Crystal; Space group; Case; Theory; Remark; Result; experiment
MoMg₃O₆; R-3, rhombohedral; temperature: 600; Boltzmann equation in PET-MAD, on a structure that the potential relaxed and DFT didn't; -; average fractional linewidth Γ/ω at T = 600 K from the phonon BTE with an ML potential 10.85 %; -
WAg₃O₃F₃; R3, rhombohedral; -; r²SCAN; -; "largest linear electro-optic coefficient 7.06 pm/V; largest EO figure of merit n³r 48.9 pm/V; largest electro-optic n³r normalised to the permittivity along the field 3.43 pm/V"; -
V₂NbC₂ (01-15) surface; R-3m, rhombohedral; -; r²SCAN; -; WF 4.14 eV; -
Nb₂RaCs₂O₇; C2/m, monoclinic; -; r²SCAN; -; "mean Bader atomic volume of cesium 32.3 Å3; mean Bader atomic volume of radium 23.4 Å3; mean Bader atomic volume of niobium 9.4 Å3; mean Bader atomic volume of oxygen 13.9 Å3"; -
VMnCuO₄; Cmcm, orthorhombic; -; r2SCAN+U+rVV10; -; "maximum atomic magnetic moment μ_max 4.18 μ_B; net magnetization 0.00 T; energy gain of the FM state over the most stable alternative spin configuration -7 meV per magnetic atom"; -
SnRhCuSe₄; Imma, orthorhombic; -; PBE0; -; calculated bandgap 1.56 eV; -
Pm₂CeCs₃S₆; C2/m, monoclinic; -; r2SCAN+rVV10; -; "energy offset ΔE to the next same-spin valence band 1.97 eV; energy spacing ΔE between the α- and β-spin valence-band tops 1.94 eV"; -
Pt₃Ni₅; I-4m2, tetragonal; -; r²SCAN; -; "crystallographic density D_x 14.54 g/cc; average nearest-neighbour interatomic distance 2.567 Å; a 3.671 Å; unit cell dimension c 14.89 Å; average Ni-site bond length (12 nearest neighbors) 2.601 Å"; -
AgGaGeS4; I-4; Al on Ge's site; r2SCAN with HSE06 band edges; further charges may be stable; "transition level ε(0/-1) measured from the VBM 0.61 eV; transition level ε(0/-1) measured down from the CBM 2.46 eV"; -
Nb₄V₉; R-3m, rhombohedral; -; GGA-PBEsol; -; volume per atom 14.6 A^3/atom; -
pyrite-type magnesium ditelluride; Pa-3, cubic; arsenic-for-tellurium substitution (AsTe), growth conditions giving the lowest defect formation energy; r2SCAN+rVV10 with HSE06 band edges; -; "charge-state 0 formation energy (E_F at the VB maximum) 1.65 eV; charge-state -1 formation energy (E_F at the VB maximum) 1.70 eV"; -
In₃GdO₆; Ia-3, cubic; -; r²SCAN; -; formation energy per atom -2.26 eV per atom; -
zircon-type hafnium orthosilicate; -; fluorine–lanthanum defect pair (FO–LaHf); r²SCAN; the host may rearrange around F_O–La_Hf(-2); metastable transition level ε(-1/-2) measured from the VBM 4.38 eV; -
Cu₂Nd₄O₇; C2/m, monoclinic; -; HSE; -; "electronic part of the relative permittivity (ε_el) 4.45; refraction index 2.11; birefringence 0.086; reflectivity below the band gap 0.127; electronic dipole polarizability 24.6 Å³ per formula unit"; -
amorphous InGaZnO₄; -; aluminum-for-indium substitution (AlIn), site-averaged; HSE; "this method missed its lab check; a learned potential made the glass; only 2 of 6 sites gave a value"; "vertical charge transition level above the VBM, charge +1 to 0 1.64 eV; unrelaxed charge transition level, energy below E_CBM, +1 → 0 in the +1 geometry 1.06 eV"; -
copper bismuthate; I4/mmm, tetragonal; -; HSE; -; calculated bandgap 1.96 eV; Bi2CuO4 (phase not stated): band gap = 1.5 eV (photocathode material)
ZnAg₂Sr₈; C2/m, monoclinic; -; r²SCAN; -; bulk modulus B 15.9 GPa; -
LiNi(SO4)F; P-1; -; r2SCAN+U; -; calculated bandgap 4.62 eV; -
Sn₂InSbSe₅; Cmc2₁, orthorhombic; -; r2SCAN+rVV10; -; "energy above the ground-state hull 39 meV/atom; cohesion energy 3.32 eV per atom; crystallographic density D_x 5.85 g/cc; formation energy E_f calculated with spin–orbit coupling (SOC) -0.439 eV per atom"; -
PaPtKS₃; Cmcm, orthorhombic; -; r²SCAN; -; "energy above the ground-state hull 23 meV/atom; cohesion energy 5.14 eV per atom; crystallographic density D_x 6.58 g/cc; formation energy E_f calculated with spin–orbit coupling (SOC) -1.507 eV per atom"; -
SrPdF4; I4/mcm; (101) surface, ending in F over Pd, from the bulk band edges; r²SCAN; -; surface electron affinity (EA) 4.86 eV; -
FeAgO₃; R-3, rhombohedral; -; r²SCAN; -; "Curie point T_c 618 K; magnetic ordering temperature in the mean-field approximation 710 K; Weiss temperature 710 K; bandwidth of the spin-wave dispersion 172 meV"; -
lanthanum oxyorthosilicate (10-1) [P2₁/c]/molybdenum ditelluride (0001) [P6₃/mmc] stack; -; -; r2SCAN+rVV10 with HSE06 band edges; -; "VBO (La₂SiO₅ − MoTe₂) -1.75 eV; CBO (La₂SiO₅ − MoTe₂) 3.29 eV"; -
Tl₂MnTh₆; P-62m, hexagonal; j: 1.05, double counting: fixed, kelvin: 600; r2SCAN+DMFT at 600 K with J = 1.05 eV and a fixed double counting; -; minimum of the magnetic-ion character at the VBM and at the CBM (DMFT, 0 if gapless or if the gap is set by a wide band) 0.00 %; -